Computed values

Within r2SCAN, Rh3Zn8 [C2/m] is found to have a R(450 nm) of 43 %, a R(550 nm) of 49 %, a R(633 nm) of 55 % and a R(650 nm) of 56 %.
Within r2SCAN, Zr4InGeN2 [P-6m2] is found to have a R(450 nm) of 53 %, a R(550 nm) of 53 %, a R(633 nm) of 54 % and a R(650 nm) of 54 %.
Zr2Co2Al [P4/mbm] was studied in r2SCAN, where its R(450 nm) equals 56 %, its R(550 nm) equals 56 %, its R(633 nm) equals 57 % and its R(650 nm) equals 57 %.
La2Rh2Zn [P4/mbm] was studied in r2SCAN, where its R(450 nm) equals 52 %, its R(550 nm) equals 59 %, its R(633 nm) equals 55 % and its R(650 nm) equals 55 %.
U2Co3Ge [P63/mmc] was studied in r2SCAN, where its R(450 nm) equals 57 %, its R(550 nm) equals 60 %, its R(633 nm) equals 63 % and its R(650 nm) equals 63 %.
Within r2SCAN, BaAuZn2P [I4mm] is found to have a R(450 nm) of 44 %, a R(550 nm) of 42 %, a R(633 nm) of 42 % and a R(650 nm) of 41 %.
Within r2SCAN, BaPd5In2 [Immm] is found to have a R(450 nm) of 57 %, a R(550 nm) of 59 %, a R(633 nm) of 60 % and a R(650 nm) of 60 %.
Ca3PtGa3 [C2/m] was studied in r2SCAN, where its R(450 nm) equals 44 %, its R(550 nm) equals 54 %, its R(633 nm) equals 61 % and its R(650 nm) equals 61 %.
Y5Ir2Sb [I4/mcm] was studied in r2SCAN, where its R(450 nm) equals 44 %, its R(550 nm) equals 48 %, its R(633 nm) equals 45 % and its R(650 nm) equals 45 %.
Zr12InSn3 [P4/mmm] was studied in r2SCAN, where its R(450 nm) equals 54 %, its R(550 nm) equals 50 %, its R(633 nm) equals 53 % and its R(650 nm) equals 55 %.
Within r2SCAN, HfTiPd2 [P4/mmm] is found to have a R(450 nm) of 36 %, a R(550 nm) of 54 %, a R(633 nm) of 63 % and a R(650 nm) of 64 %.
Y2Mg3Rh2 [C2/m] was studied in r2SCAN, where its R(450 nm) equals 53 %, its R(550 nm) equals 54 %, its R(633 nm) equals 56 % and its R(650 nm) equals 57 %.
ScZr3N [Pm-3m] was studied in r2SCAN, where its R(450 nm) equals 50 %, its R(550 nm) equals 43 %, its R(633 nm) equals 45 % and its R(650 nm) equals 44 %.
Within r2SCAN, CaCuGa4 [Cmcm] is found to have a R(450 nm) of 69 %, a R(550 nm) of 72 %, a R(633 nm) of 74 % and a R(650 nm) of 73 %.
Within r2SCAN, Zr2Nb2Pd [I4/mmm] is found to have a R(450 nm) of 59 %, a R(550 nm) of 62 %, a R(633 nm) of 64 % and a R(650 nm) of 64 %.
Within r2SCAN, PdZnAl4 [I41/amd] is found to have a R(450 nm) of 61 %, a R(550 nm) of 42 %, a R(633 nm) of 39 % and a R(650 nm) of 42 %.
Within r2SCAN, SrIn3 [P63/mmc] is found to have a R(450 nm) of 63 %, a R(550 nm) of 71 %, a R(633 nm) of 73 % and a R(650 nm) of 73 %.
LaRhGe [P21/c] was studied in r2SCAN, where its R(450 nm) equals 46 %, its R(550 nm) equals 51 %, its R(633 nm) equals 55 % and its R(650 nm) equals 56 %.
Hf3As [C2/c] was studied in r2SCAN, where its R(450 nm) equals 48 %, its R(550 nm) equals 50 %, its R(633 nm) equals 52 % and its R(650 nm) equals 53 %.